First-principles data

## scheelite-type CaMoO4 (space group I41/a), F on O's site
r2SCAN with HSE06 band edges results
remark: further charges may be stable
zero-phonon energy for hole capture at a centre of charge 0: 3.56 eV
Franck-Condon shift dFC for capture of a hole by a center of charge 0: 1.06 eV
average phonon energy for hole capture in charge state 0: 72 meV
classical barrier for nonradiative hole capture in charge state 0: 1.48 eV
PL peak position for radiative hole capture by the 0 charge state: 2.50 eV
spectral width of the emission at T = 300 K (h⁺ capture, initial q = 0): 0.69 eV

## amorphous Si₂₄.₄La₈.₅Ca₇.₇O₃₉.₁N₂₀.₂
r2SCAN+rVV10 results
remark: a learned potential made the glass
material density: 3.744 g/cm³
tensile modulus: 91.407 GPa
cation coordination number (mean): 5.016
mean bond distance: 2.104 Å
formation energy per atom (E_form): -2.565 eV per atom

## C11H6Cl2FN (space group P-1)
r2SCAN + spin-orbit coupling results
spin-splitting energy ΔE (VB): 0.00 meV
k-linear spin-splitting coefficient of the valence band: 0.00 eV Å
conduction-band spin splitting: 0.00 meV
linear spin-splitting coefficient of the conduction band: 0.00 eV Å

## Sm10Au3As8O10 (space group I4/m)
r²SCAN results
elastic constant C11: 191 GPa
elastic constant C12: 65.7 GPa
elastic constant C13: 42.9 GPa
elastic constant C33: 157 GPa
elastic constant C44: 17.6 GPa
elastic constant C66: 55.4 GPa

## AgMgInSe₃ (space group No. 8)
r²SCAN results
minimum optical phonon frequency ω_min at the Γ point (imaginary modes negative): 31.72 cm-1
average lattice thermal conductivity at 300 K: 1.665 W/(m K)
mean κ_lat of the monoisotopic crystal at T = 300 K: 1.679 W/(m K)

## IrAl₃ (space group No. 194), temperature: 600 K
r²SCAN results
remark: metallic, and in good metals electrons carry most of the heat; by r2SCAN, their part is 28 W/(m K) at 300 K; the lattice part leaves out scattering by electrons, so may be too high
a-axis lattice thermal conductivity: 2.6 W/(m K)
b-direction phonon thermal conductivity kph: 2.6 W/(m K)
lattice part of the thermal conductivity along c: 2.7 W/(m K)

## Ti₂Ag (space group No. 139), -1% strain applied along the [001] axis
LAK results
calculated Eg: 0.00 eV

## crystalline RuV on amorphous Al2O3 with 2 O/nm² between them
r²SCAN results
remark: a learned potential made the glass
vacuum WF of the gate electrode with the dielectric removed: 4.749 eV
unrelaxed interfacial separation energy per unit area: 2.425 J/m2